Computed values

According to r²SCAN, substitutional niobium on the hafnium site in monoclinic hafnium ruthenium iron carbide (HfRu2FeC) (P2/m, No. 10) (site fraction 1/6) has a ΔE_sub of 1.26 eV.
At the PBEsol level, substitutional copper on the zinc site in rhombohedral intermetallic BaIrZnIn (R3m, No. 160) (site fraction 1/8) shows a ΔE_sub of 0.55 eV.
At the HSE06 level, substitutional chlorine on the sulfur site (site 4 of 5) in triclinic Ge4Sb4S5Te5 (P1, No. 1) (site fraction 1/10) (remark: doubtful: it includes the strain energy of another functional's geometry) shows a ΔE_sub of -0.16 eV.
At the AM05 level, substitutional cadmium on the silver site (site 2 of 2) in tetragonal Ag2MgAsS4 (I-4, No. 82) (site fraction 1/8) (remark: doubtful: it includes the strain energy of another functional's geometry) shows a ΔE_sub of -0.93 eV.
At the HSE06 level, As substituting for P in SrHfP2O8 (C2/m) (1 in 6) (remark: doubtful) shows a ΔE_sub of 4.12 eV.
At the HSE06 level, substitutional oxygen on the boron site in AlB2-type ScB2 (site fraction 1/16) shows a ΔE_sub of -0.12 eV.
According to PBEsol, substitutional zirconium on the ytterbium site (20-fold site) in monoclinic intermetallic YbCuAl2 (C2/m, No. 12) (site fraction 1/9) has a ΔE_sub of 0.51 eV.
According to PBEsol, substitutional selenium on the oxygen site (6-fold site) in rhombohedral lithium tantalum oxide (Li7TaO6) (R3, No. 146) (site fraction 1/24) (remark: doubtful: the cell isn't fully relaxed) has a ΔE_sub of 4.23 eV.
According to HSE06, substitutional calcium on the lanthanum site in rhombohedral La2MgGeO6 (R-3, No. 148) (site fraction 1/8) (remark: doubtful: it includes the strain energy of another functional's geometry) has a ΔE_sub of 4.81 eV.
At the N12 level, substitutional lithium on the zinc site (site 4 of 5) in orthorhombic Zn8S5Se3 (Pmm2, No. 25) (site fraction 1/16) (remark: doubtful: it includes the strain energy of another functional's geometry) shows a ΔE_sub of 0.57 eV.
At the HSE06 level, substitutional tungsten on the calcium site in tetragonal intermetallic CaMgY2 (P4mm, No. 99) (site fraction 1/8) shows a ΔE_sub of 3.13 eV.
According to HSE06, substitutional bromine on the iodine site (site 2 of 4) in orthorhombic molybdenum iodide (MoI3) (Pmmn, No. 59) (site fraction 1/24) (remark: doubtful: it includes the strain energy of another functional's geometry) has a ΔE_sub of -0.44 eV.